First-principles data

SrCuAgSn2 intermetallic (I-4m2) by r2SCAN -> plasma frequency 5.53 eV, rms Fermi velocity 9.49 ×10⁵ m/s, resistivity times mean free path 15.5 ×10⁻¹⁶ Ω m², lowest plasma frequency 5.02 eV, highest plasma frequency 6.44 eV, resistivity times mean free path along best axis 12.3 ×10⁻¹⁶ Ω m²